Calculated properties

PET-OMAD-S (machine-learned potential) run on ordered Zr2In0.5Ga0.5 (I422) finished: lowest optical phonon at the zone centre (negative if imaginary) = 77.30 cm⁻¹
MACE-MPA-0+D3(BJ) (machine-learned potential) run on Al2Na2S3Se (C2) finished: lowest optical phonon at the zone centre (negative if imaginary) = 81.42 cm⁻¹
SevenNet-0 (machine-learned potential) run on V2YGe2 (I4/mmm) finished: lowest optical phonon at the zone centre (negative if imaginary) = 71.84 cm⁻¹
r2SCAN+D3(BJ) run on beta-V2O5 (P2_1/m), +2.4% uniaxial strain along [100] finished: lowest optical phonon at the zone centre (negative if imaginary) = 88.67 cm⁻¹
DFT-HSE06 run on CdNbNi2 (P4/mmm), on the lattice of CdNbPt2 finished: lowest optical phonon at the zone centre (negative if imaginary) = 63.98 cm⁻¹
PET-OMat-S (machine-learned potential) run on Pd2NiMg (P4/mmm) finished: lowest optical phonon at the zone centre (negative if imaginary) = 73.33 cm⁻¹
DFT-PBEsol run on AuNaSe (F-43m) finished: lowest optical phonon at the zone centre (negative if imaginary) = -44.88 cm⁻¹
rVV10 run on ZnAsS3 (C2/m) finished: lowest optical phonon at the zone centre (negative if imaginary) = 31.84 cm⁻¹
DFT-PBEsol run on Be3Zn3S5Se (P3m1), +2% biaxial strain in the (0001) plane, other dimensions held finished: lowest optical phonon at the zone centre (negative if imaginary) = 46.53 cm⁻¹, mean electronic relative permittivity = 5.854, long-wavelength refractive index (mean over directions) = 2.419, birefringence (extraordinary less ordinary index) = 0.013
DFT-PBEsol run on MoHfCN (P31m) finished: lowest optical phonon at the zone centre (negative if imaginary) = 116.9 cm⁻¹, resistivity from phonons at 300 K (in the basal plane) = 114.0 μΩ cm, resistivity from phonons at 300 K (along c) = 92.73 μΩ cm, electron-phonon coupling constant λ = 0.912, electrons' mean free path at 300 K = 1.982 nm
DFT-PBEsol run on Li2ThBr2I4 (C2/m) finished: lowest optical phonon at the zone centre (negative if imaginary) = 21.94 cm⁻¹, mean electronic relative permittivity = 3.606, long-wavelength refractive index (mean over directions) = 1.899
DFT-PBEsol run on ZnV (P2_1/m) finished: lowest optical phonon at the zone centre (negative if imaginary) = 118.6 cm⁻¹, electron-phonon coupling constant λ = 0.462, electrons' mean free path at 300 K = 3.535 nm
DFT-r2SCAN run on Ga2SeTe2 (Cc), -1.5% biaxial strain in the (010) plane, other dimensions held finished: lowest optical phonon at the zone centre (negative if imaginary) = 41.76 cm⁻¹, mean electronic relative permittivity = 8.167, long-wavelength refractive index (mean over directions) = 2.858
MACE-MPA-0 (machine-learned potential) run on GaSr5 (P4/mmm) finished: lowest optical phonon at the zone centre (negative if imaginary) = 36.10 cm⁻¹
DFT-r2SCAN run on SnCSi (Imm2) finished: lowest optical phonon at the zone centre (negative if imaginary) = 91.37 cm⁻¹
DFT-PBEsol run on Cu3Ga3SiSe8 (P-4) finished: lowest optical phonon at the zone centre (negative if imaginary) = 58.21 cm⁻¹
DFT-r2SCAN run on Ta2CdO6 (C2/m) finished: lowest optical phonon at the zone centre (negative if imaginary) = 83.77 cm⁻¹, mean electronic relative permittivity = 4.127, long-wavelength refractive index (mean over directions) = 2.031
MACE-MPA-0 (machine-learned potential) run on InCdSbS (R3m) finished: lowest optical phonon at the zone centre (negative if imaginary) = 37.31 cm⁻¹
rVV10 run on Zr2HfSe3S3 (P1) finished: lowest optical phonon at the zone centre (negative if imaginary) = 55.29 cm⁻¹
DFT-PBEsol run on V2CGa (R-3m) finished: lowest optical phonon at the zone centre (negative if imaginary) = 131.2 cm⁻¹, resistivity from phonons at 300 K (in the basal plane) = 19.90 μΩ cm, resistivity from phonons at 300 K (along c) = 20.17 μΩ cm, electron-phonon coupling constant λ = 0.324, electrons' mean free path at 300 K = 6.478 nm
HSE06+D3 run on C2H6Zn (P2_1/c), at 0.5 GPa finished: lowest optical phonon at the zone centre (negative if imaginary) = 47.51 cm⁻¹
DFT-HSE06 run on Au3InSb2 (I4/mmm) finished: lowest optical phonon at the zone centre (negative if imaginary) = 15.30 cm⁻¹
PET-OMAD-S (machine-learned potential) run on AgAu5 (P-62m), +0.75% shear strain between [0001] and [11-20] finished: lowest optical phonon at the zone centre (negative if imaginary) = 48.75 cm⁻¹
MACE-MPA-0 (machine-learned potential) run on InBiNa2Te4 (P2/m) finished: lowest optical phonon at the zone centre (negative if imaginary) = 29.85 cm⁻¹
MACE-MPA-0 (machine-learned potential) run on Pd2Ni3Co (P3m1) finished: lowest optical phonon at the zone centre (negative if imaginary) = 57.87 cm⁻¹
DFT-PBEsol run on Al3Ge (Pm-3m) finished: lowest optical phonon at the zone centre (negative if imaginary) = 81.82 cm⁻¹, electron-phonon coupling constant λ = 0.970, electrons' mean free path at 300 K = 8.038 nm
DFT-r2SCAN run on BiAlO3 (C2/m), +1% biaxial strain in the (001) plane finished: lowest optical phonon at the zone centre (negative if imaginary) = 70.98 cm⁻¹
PET-OMat-S (machine-learned potential) run on Mg2NaCsAs2 (P4mm) finished: lowest optical phonon at the zone centre (negative if imaginary) = 53.15 cm⁻¹, mean lattice thermal conductivity at 300 K = 1.210 W/(m K), lattice thermal conductivity across the c axis at 300 K = 1.591 W/(m K), lattice thermal conductivity along the c axis at 300 K = 0.447 W/(m K), mean lattice thermal conductivity at 300 K with a single isotope of each element = 1.222 W/(m K)
PET-OMat-S (machine-learned potential) run on ZnCd3Te3S (Pmm2) finished: lowest optical phonon at the zone centre (negative if imaginary) = 31.04 cm⁻¹
DFT-PBEsol run on Zn2BeS3 (P3m1), at 1 GPa finished: lowest optical phonon at the zone centre (negative if imaginary) = 64.90 cm⁻¹, mean electronic relative permittivity = 5.820, long-wavelength refractive index (mean over directions) = 2.413, birefringence (extraordinary less ordinary index) = 0.025
DFT-PBEsol run on UCuP2 (P4/nmm) finished: lowest optical phonon at the zone centre (negative if imaginary) = 72.76 cm⁻¹
MACE-MPA-0 (machine-learned potential) run on Nb2Cr3Ru (R-3m) finished: lowest optical phonon at the zone centre (negative if imaginary) = 42.92 cm⁻¹